{"formula": "NbW₂Re₄", "sg": "I4mm, #107", "xc": "PBEsol+DMFT", "Sommerfeld coefficient γ [mJ/(mol K²)]": 13.034}
{"formula": "HgGa₂Se₂", "sg": "R3̄m, #166", "xc": "r2SCAN+rVV10", "remark": "At 298 K the displacement of Hg is too large for harmonic theory to hold", "S_vib(50 K) [J/(mol K)]": 62.5, "S_vib(100 K) [J/(mol K)]": 112.5, "S_vib(200 K) [J/(mol K)]": 183.0, "S_vib(298 K) [J/(mol K)]": 229.5, "S_vib(600 K) [J/(mol K)]": 314.5, "S_vib(1000 K) [J/(mol K)]": 377.5}
{"formula": "C11b NbSi2", "sg": "I4/mmm", "xc": "PBEsol+DMFT", "Sommerfeld coefficient γ [mJ/(mol K²)]": 2.253, "experiment": "NbSi2 (P6222): Sommerfeld coefficient = 3.45 mJ/(mol K²) (low-temperature specific heat)"}
{"formula": "Ni₅O₈", "sg": "C2/m, #12", "xc": "r2SCAN+U", "C_V at 50 K [J/(mol K)]": 16, "C_V at 100 K [J/(mol K)]": 62, "C_V at 200 K [J/(mol K)]": 161, "C_V at 298 K [J/(mol K)]": 225, "C_V at 600 K [J/(mol K)]": 292, "C_V at 1000 K [J/(mol K)]": 312}